Computed values

Within MACE-MPA-0 (machine-learned potential), L10 AgPd is found to have a cell volume V (2 atoms) of 33.39 Å³.